Computed values

When the (10-10) surface of CaAg2Ga [R-3m] (7.8 Å film) is calculated with LDA, the WF is 3.82 eV.
We ran r²SCAN on ZnSnSb2 [R32] and found that its modulus of elasticity in shear is 14 GPa and its Young's modulus E is 38 GPa.
When Au2AgKF8 [I-4] is calculated with r²SCAN, the minimum gold–fluorine bond distance d_min is 1.93 Å, the minimum silver–fluorine bond distance d_min is 2.41 Å and the minimum potassium–fluorine bond distance d_min is 2.65 Å.
We ran r²SCAN on V3GeC [Cmcm] and found that its average linear TEC at T = 100 K is 4.2 ×10⁻⁶ K⁻¹, its average linear TEC at T = 200 K is 7.3 ×10⁻⁶ K⁻¹, its average linear TEC at T = 300 K is 8.6 ×10⁻⁶ K⁻¹, its average linear TEC at T = 400 K is 9.2 ×10⁻⁶ K⁻¹, its average linear TEC at T = 500 K is 9.6 ×10⁻⁶ K⁻¹ and its average linear TEC at T = 700 K is 10.0 ×10⁻⁶ K⁻¹.
When Zr6TiAs2 [P-62m] is calculated with r²SCAN, the minimum zirconium–titanium bond distance d_min is 2.69 Å and the minimum zirconium–arsenic bond distance d_min is 2.82 Å.
When Sr2AuO2F [R-3m] is calculated with r²SCAN, the CBM effective mass is 0.73 m_e.
We ran r²SCAN on TaAu3 [P-6m2] and found that its real part of the relative permittivity at 633 nm is -15 and its imaginary part of the relative permittivity at 633 nm is 25.
We ran r²SCAN on HfRhZn3 [P21/m] and found that its density of states at the Fermi energy is 0.24 per eV per atom.
When In3Rb2 [I4/mmm] is calculated with r²SCAN, the mean on-site force constant Φii of Rb is 18 N/m and the mean on-site force constant Φii of In is 68 N/m.
We ran GGA-PBEsol on Al3Co5 [P3m1] (using the Cu5Al3 cell parameters) and found that its incompressibility is 97 GPa.
We ran MS1 on AuRbC2 [P42/mmc] and found that its theoretical bandgap is 2.20 eV.
We ran HSE on Ga4InAs2P3 [R3m] and found that its theoretical minimum direct band gap is 1.507 eV and its mh* (harmonic average over directions) is 0.197 m_e.
We ran r²SCAN+rVV10 on the (010) surface of SrNi(CN)4·5H2O [C2/m] (top layer 2 H, then 2 H and 2 N) and found that its position of filled surface states above the valence band edge is 0.28 eV and its tensile surface stress τ averaged over in-plane directions is 0.7 N/m.
We ran GGA-PBEsol on In4Cr2Ca [I4/mmm] (remark: not the ground state) and found that its lowest optical phonon frequency at Γ (imaginary shown as negative) is 58.59 1/cm.
When Fe3Ta2Ti [P4/mmm] is calculated with r²SCAN, the total magnetic moment per atom is 0.34 μ_B/atom.
We ran r²SCAN on Sr4O4Se3 [Pm] (remark: signs depend on the cell's orientation) and found that its piezo coefficient d31 is -3.3 pC/N, its piezo coefficient d32 is -21.1 pC/N, its piezo coefficient d33 is 23.4 pC/N and its piezo coefficient d35 is 5.1 pC/N.
We ran r²SCAN on ReLiF6 [R-3] and found that its formation enthalpy is -2.60 eV atom⁻¹.
When Zn2KRbAs2 [P-3m1] is calculated with r²SCAN+rVV10 shifted to the HSE06 gap, the n⊥c (λ = 589 nm) is 3.31 and the refractive index n in the crystallographic c direction at λ = 589 nm is 2.37.
We ran r²SCAN on perovskite lanthanum yttrium oxide (-2.4% (001) biaxial strain) and found that its lowest optical phonon frequency at Γ (imaginary shown as negative) is 44.17 1/cm, its direction-averaged optical dielectric constant is 4.281 and its static refractive index n(0) averaged over directions is 2.069.
We ran r²SCAN on PdMg3Y3Ge2 [P-62m] and found that its average interband dielectric loss factor ε″ over the 800–2500 nm band is 23.
We ran r²SCAN on Nb2Ni5Te6 [P-1] and found that its formation enthalpy is -0.37 eV atom⁻¹.
When AuLa2As [Cmcm] is calculated with r²SCAN+rVV10, the elastic stiffness C11 is 109 GPa, the elastic stiffness C12 is 35.4 GPa, the elastic stiffness C13 is 69.8 GPa, the elastic stiffness C22 is 87.8 GPa, the elastic stiffness C23 is 61.1 GPa and the elastic stiffness C33 is 104 GPa.
We ran r²SCAN on AlPt5P [P4/mmm] and found that its imaginary part of the interband dielectric function at 3 eV is 16 and its imaginary part of the interband dielectric function at 5 eV is 7.0.
When MgYCuP2 [P3m1] is calculated with PET-OMat-S (machine-learned potential), the atomic volume is 19.1 Å^3/atom.